DFT results

When Pb₂Ag₅O₆ [P3̄1m, trigonal] is calculated with r2SCAN, the elastic stiffness C11 is 131 GPa, the elastic stiffness C12 is 84.7 GPa, the elastic stiffness C13 is 86.8 GPa, the elastic stiffness C33 is 206 GPa, the elastic stiffness C44 is 8.6 GPa and the elastic stiffness C15 is -0.6 GPa.

We ran r2SCAN on SnRh₄TiMg₂ [P4/mmm, tetragonal] and found that its theoretical band gap Eg is 0.0 eV.

When Si on La's site next to a vacancy of O in hexagonal La2O3 [P-3m1] is calculated with HSE06, the association energy (Fermi level at the host's own trapped hole's level, positive means attraction) is 0.31 eV, the association energy (EF = Ev + Eg/2, positive means attraction) is 0.31 eV and the association energy (neutral defects, positive means attraction) is 0.41 eV.

We ran r2SCAN on AlGa₄Au₃Ca₂ [P4̄m2, tetragonal] and found that its bulk modulus B is 82 GPa.

When PaInMn₂O₆ [R3, rhombohedral] is calculated with r²SCAN+U, the volume per atom is 13 Å³ per atom.

We ran r2SCAN on Au₂La₃N [Cmcm, orthorhombic] and found that its ΔEf is -1.1 eV atom⁻¹.

When Cs₃SrAg₂S₇C₇N₇ [I4̄2m, tetragonal] is calculated with r²SCAN shifted to the HSE06 gap, the n⊥c (λ = 589 nm) is 1.94 and the index of refraction for c-polarized light (589 nm) is 1.79.

When MgSn3C [Pm-3m] is calculated with WC, the ΔEf is 0.7 eV atom⁻¹.